[r²SCAN] Be3 Mg1 O4 (P63mc): D_calc = 2.989 g/cm^3, average nearest-neighbor distance = 1.689 Å, unit cell dimension a = 5.732 Å, cell length c = 4.504 Å, mean separation ⟨d⟩ between beryllium and its 4 closest neighbors = 1.679 Å, mean separation ⟨d⟩ between magnesium and its 4 closest neighbors = 1.916 Å
[HSE] Nd1 O2 Pm1 S1 (P3m1) (remark: 4f levels left out): calculated band gap = 3.95 eV
[r²SCAN] Co2 Pt9 Zn1 (P4/mmm): saturation magnetisation μ_0M_s = 0.39 T, spin polarization of the density of states at the Fermi level = -1 %
[r²SCAN] La1 Li1 O2 (P21/c): position of the strongest infrared absorption band = 233 cm^-1, IR intensity of the most intense mode = 699 km/mol, sum of IR intensities = 3196 km/mol, maximum polar LO phonon wavenumber = 652 cm^-1
[r2SCAN+rVV10] amorphous Si52Al35B13 oxide (remark: a learned potential made the glass; this method failed its lab check; its conductivities tend to be low): thermal conductivity (Allen-Feldman, 300 K) = 0.880 W/mK, α(300 K) = 0.485 mm²/s
[r2SCAN+rVV10] orthorhombic iridium monosilicide (101) grown on cubic scandium nitride (100): shortest distance across the interface = 1.83 Å, interface dipole Δ = 2.01 eV
[r2SCAN with HSE06 band edges] CdGeP2 chalcopyrite, missing Ge atom (remark: further charges may be stable): ZPL energy for electron capture by the +2 charge state = 1.31 eV, Franck–Condon relaxation energy on electron trapping by the +2 charge state = 0.37 eV, free-to-bound emission peak (radiative electron capture, initial q = +2) = 0.93 eV, full width at half maximum of the emission band at room temperature for electron capture at charge +2 = 0.34 eV
[r²SCAN] Al3 As1 P2 (P3m1), uniaxial strain ∥ [1-100]: +1.5%: unit cell dimension a = 3.957 Å, cell length c = 9.570 Å, D_calc = 2.815 g/cm^3, average nearest-neighbor distance = 2.384 Å, distance from aluminum to the closest atom in its first coordination shell = 2.370 Å, maximum first-shell bond length around aluminum = 2.453 Å
[r2SCAN+rVV10] La3 S2 Se1 (P-3m1): La 5d PDOS at EF (states/eV/La atom) = 0.82, La 4f PDOS at EF (states/eV/La atom) = 0.21, Se 4p PDOS at EF (states/eV/Se atom) = 0.064, S 3p PDOS at EF (states/eV/S atom) = 0.063
[r²SCAN] Fe6 Ni1 Pt1 (Cmmm): CIE L* = 79, CIELAB a* (+ red, − green) = 2, b* = 3, metric chroma C*ab = 3
[r²SCAN] Mg1 Na2 S4 Zr1 (P2/m): EFG Vzz (Mg) = 0.57 ×10²¹ V/m², quadrupole asymmetry parameter for magnesium = 0.18, absolute value of the nuclear quadrupole coupling constant of magnesium = 2.75 MHz, highest Mg NQR frequency = 0.820 MHz, EFG Vzz (Zr) = -5.51 ×10²¹ V/m², quadrupole asymmetry parameter for zirconium = 0.08
[r2SCAN+U] Li2 Mn3 O8 Sb1 (P-1): calculated band gap = 1.13 eV
[GGA-PBEsol] Mg2SnGeO6 (R3): direction-averaged optical dielectric constant = 3.829, n∞ (orientational average) = 1.957, refractive index difference ne − no = -0.103
[r²SCAN] Co1 Cu1 In4 Sc2 (Amm2): Sc 3d PDOS at EF (states/eV/Sc atom) = 0.69, Co 3d PDOS at EF (states/eV/Co atom) = 1.00, Cu 3d PDOS at EF (states/eV/Cu atom) = 0.064, In 5s PDOS at EF (states/eV/In atom) = 0.024, In 5p PDOS at EF (states/eV/In atom) = 0.22
[r2SCAN with HSE06 band edges] Ba1 C4 Mg3 O12 (R32), missing Ba atom, growth conditions giving the lowest defect formation energy (remark: further charges may be stable): defect formation energy of the -1 charge state for EF at the valence band edge = 3.01 eV, defect formation energy of the -2 charge state for EF at the valence band edge = 5.08 eV
[r2SCAN+rVV10] R-3c AlF3(11-20) on Fm-3m CaO(100), fit 2: W_sep = 0.270 J m⁻², shortest distance across the interface = 2.50 Å, interface dipole Δ = 0.0474 eV